Computed values

compound  space group  theory  remark  result  experimental value
amorphous Hf79Ta16La5 oxide  -  r2SCAN+rVV10  a learned potential made the glass  density 9.097 g cm⁻³; elastic modulus 141.016 GPa; average cation CN 6.381; average nearest-neighbor bond length 2.108 angstrom; formation energy relative to the pure elements -3.627 eV atom⁻¹  -
Hf2WO7  No. 2  r2SCAN+rVV10  -  density 8.90 g cm⁻³; ΔE vs. competing phases 41 meV per atom; cohesive energy 7.38 eV atom⁻¹  -
aluminium monoxycarbide  No. 122  r2SCAN  -  density 3.054 g cm⁻³; mean NN distance 1.922 angstrom; lattice parameter a 4.409 angstrom; cell length c 9.173 angstrom; closest interatomic contact involving aluminum 1.909 angstrom  Al2CO (wurtzite, P63mc): density 3.09 g/cm³ (X-ray density)
Bi4MgO9  No. 13  r2SCAN  -  density 8.38 g cm⁻³; ΔE vs. competing phases 68 meV per atom; cohesive energy 3.90 eV atom⁻¹  -